First-principles data

Q: What does DFT-r2SCAN give for La$_2$Ni$_2$GeSi in P$\bar{6}$m2?
A: The permittivity at 633 nm (ε1) is -0.85 and the permittivity at 633 nm (ε2) is 12.

Q: What does DFT-r2SCAN give for VFeRh$_2$ in I4/mmm?
A: The permittivity at 633 nm (ε1) is -0.83 and the permittivity at 633 nm (ε2) is 40.

Q: What does DFT-r2SCAN give for BaRh$_2$As$_2$ in C2/c?
A: The permittivity at 633 nm (ε1) is 0.28 and the permittivity at 633 nm (ε2) is 14.

Task: estimate the DFT-r2SCAN result for Hf$_2$NbGa in P4/mmm.
Answer: permittivity at 633 nm (ε1) 2.3 and permittivity at 633 nm (ε2) 19

Q: What does DFT-r2SCAN give for MgIrGe in P$\bar{6}$2m?
A: The permittivity at 633 nm (ε1) is 0.27 and the permittivity at 633 nm (ε2) is 23.

Task: estimate the DFT-r2SCAN result for SrAu$_2$Zn$_3$ in C2/m.
Answer: permittivity at 633 nm (ε1) -14 and permittivity at 633 nm (ε2) 14

Q: What does DFT-r2SCAN give for RhPdP in Pnma?
A: The permittivity at 633 nm (ε1) is 3.2 and the permittivity at 633 nm (ε2) is 20.

Task: estimate the DFT-r2SCAN result for YPdPt2Ge2 in P-3m1.
Answer: permittivity at 633 nm (ε1) -2.6 and permittivity at 633 nm (ε2) 12